First-principles data

Within r2SCAN meta-GGA, the (110) face of α-CdP2 is found to have a surface formation energy of 0.61 J/m².